crystal & symmetry & functional & density of states at the Fermi energy [per eV per atom] \\
\hline
Sc3Mo2Si3 & P63/mcm & r2SCAN & 0.46 \\
monoclinic CrPd₂Au₆ & C2/m & r2SCAN & 0.34 \\
tetragonal Sr₂MgAg₄Al₃ & P-4m2 & r2SCAN & 0.56 \\
tetragonal SrZnBi₂ & I4/mmm & r2SCAN+rVV10 & 0.16 \\
orthorhombic TaV₂Pt & Ama2 & r2SCAN & 0.86 \\
rhombohedral EuPuF₆ & R-3m & r2SCAN+U & 1.02 \\
tetragonal Sc₂RhGa₂ & P4/mbm & r2SCAN & 0.48 \\
tetragonal MnRhIr₆ & P4/mmm & r2SCAN & 1.00 \\